DFT results

## As3BaW (C2/m)
PBEsol results
density of states within about 0.2 eV of the Fermi level: 0.423 states/eV per atom

## tantalum(II) oxide (R-3m), P = 8 GPa
vdW-DF3-opt1 results
density of states within about 0.2 eV of the Fermi level: 0.411 states/eV per atom
mean Fermi velocity: 8.060 10⁵ m/s

## Au5Co (P4/mmm)
PBEsol results
density of states within about 0.2 eV of the Fermi level: 0.719 states/eV per atom
spin polarisation near the Fermi level: -64.66 %
shear modulus (Hill average): 29.91 GPa
Young's modulus (Hill average): 84.96 GPa
elastic constant C11: 218.2 GPa
elastic constant C12: 154.8 GPa

## AgAuMg3RhY3 (P-6)
vdW-DF3-opt2 results
density of states within about 0.2 eV of the Fermi level: 0.848 states/eV per atom

## Mo2N2SiTi (P4mm)
PBEsol results
density of states within about 0.2 eV of the Fermi level: 0.894 states/eV per atom

## AsCoS3 (C2/m), keeping the CoPS3 lattice
LAK results
density of states within about 0.2 eV of the Fermi level: 0.120 states/eV per atom

## NbPt3 (Pm-3m), +0.5% biaxial strain in the (001) plane
LDA results
density of states within about 0.2 eV of the Fermi level: 1.377 states/eV per atom
mean Fermi velocity: 2.339 10⁵ m/s

## MnS4Ti (P2/m)
r²SCAN+rVV10 results
density of states within about 0.2 eV of the Fermi level: 0.080 states/eV per atom
spin polarisation near the Fermi level: 57.30 %
largest spin moment on one atom: 3.049 μB

## Ga2LaMgNi2 (P-3m1)
r2SCAN results
density of states within about 0.2 eV of the Fermi level: 0.569 states/eV per atom

## AlCa3O (Pm-3m), under uniaxial strain of -1% in the [110] direction
r2SCAN results
density of states within about 0.2 eV of the Fermi level: 0.635 states/eV per atom

## CMoV (P3m1)
LDA results
density of states within about 0.2 eV of the Fermi level: 0.495 states/eV per atom
mean Fermi velocity: 4.576 10⁵ m/s

## B4InNP4 (R3m)
r2SCAN results
density of states within about 0.2 eV of the Fermi level: 0.125 states/eV per atom

## LaRh2Zn3 (P6/mmm), +1% uniaxial strain along [1-100]
vdW-DF3-opt1 results
density of states within about 0.2 eV of the Fermi level: 0.490 states/eV per atom

## RhPt2Pd8 (C2/m), (001) surface, 5.9 Å film
HSE06 results
density of states within about 0.2 eV of the Fermi level: 1.023 states/eV per atom

## Ag2AuSbTe4 (I-42m)
BEEF-vdW results
density of states within about 0.2 eV of the Fermi level: 0.402 states/eV per atom

## NbOs3 (Pm-3m)
PBEsol results
density of states within about 0.2 eV of the Fermi level: 1.045 states/eV per atom
mean Fermi velocity: 4.951 10⁵ m/s
shear modulus (Hill average): 184.3 GPa
Young's modulus (Hill average): 472.1 GPa
elastic constant C12: 268.6 GPa
elastic constant C44: 225.5 GPa

## C3HfSiV3 (R3m)
HSE06 results
density of states within about 0.2 eV of the Fermi level: 0.411 states/eV per atom

## B2 lead monoselenide, P = 6 GPa
LDA results
density of states within about 0.2 eV of the Fermi level: 0.477 states/eV per atom
mean Fermi velocity: 6.546 10⁵ m/s

## Hf2PtSe4Te2 (P3m1)
LDA results
density of states within about 0.2 eV of the Fermi level: 0.189 states/eV per atom

## TeZr2 (Cmcm)
optB88-vdW results
density of states within about 0.2 eV of the Fermi level: 0.704 states/eV per atom

## Au2NaRb (P4/mmm)
r²SCAN+D3(BJ) results
density of states within about 0.2 eV of the Fermi level: 0.096 states/eV per atom

## Pt2Sc (I4/mmm)
HSE06 results
density of states within about 0.2 eV of the Fermi level: 0.491 states/eV per atom
mean Fermi velocity: 4.622 10⁵ m/s

## MgDy2S3 (P-3m1)
PBEsol results
density of states within about 0.2 eV of the Fermi level: 1.942 states/eV per atom
spin polarisation near the Fermi level: -90.91 %
largest spin moment on one atom: 4.518 μB

## Pt8TaZr (Cmmm)
WC results
density of states within about 0.2 eV of the Fermi level: 1.027 states/eV per atom

## AlCu (Pnma)
HSE06 results
remark: doubtful
density of states within about 0.2 eV of the Fermi level: 0.198 states/eV per atom

## Ag2GaSr (R-3m), under uniaxial strain of -1.6% in the [1-100] direction
BLYP results
density of states within about 0.2 eV of the Fermi level: 0.519 states/eV per atom
mean Fermi velocity: 6.509 10⁵ m/s

## Zr2ZnO (Cmcm)
HSE06 results
density of states within about 0.2 eV of the Fermi level: 0.363 states/eV per atom

## AlB2CoMn (Amm2), (010) facet, film 5.8 angstroms in thickness
r2SCAN results
density of states within about 0.2 eV of the Fermi level: 0.572 states/eV per atom

## Hf2MnRh (Fm-3m)
PBEsol+SOC results
density of states within about 0.2 eV of the Fermi level: 0.405 states/eV per atom

## AlRhRuTi (F-43m), biaxially strained by +2.4% in the (110) plane
r2SCAN results
density of states within about 0.2 eV of the Fermi level: 0.065 states/eV per atom
energy relative to the unstrained cell: 19.69 meV/atom
mean in-plane stress, positive in tension: 9.346 GPa

## S2Sc3 (R-3m), under uniaxial strain of +1.2% in the [0001] direction
LDA results
density of states within about 0.2 eV of the Fermi level: 0.959 states/eV per atom
energy relative to the unstrained cell: 0.925 meV/atom
uniaxial stress, positive in tension: 1.431 GPa

## Au5Al (P4/mmm), on the lattice of Pt5Al
MS1 results
density of states within about 0.2 eV of the Fermi level: 0.247 states/eV per atom